First-principles data

r2SCAN gives AlInCu2S4 (Fmm2) a volume of the unit cell (32 atoms) of 629.1 Å³.
r2SCAN predicts that ReF4 (P-1) has a unit cell volume of 221.4 Å³ and a number of atoms in the cell of 15.
PBEsol predicts that Ni3Ge2 (R-3m) has a volume of the unit cell (hexagonal axes) of 385.0 Å³ and a number of atoms in the cell of 30.
r2SCAN gives AlGaMo (P3_212) a unit cell volume (Z = 3) of 135.5 Å³ and a volume per atom of 15.05 Å³.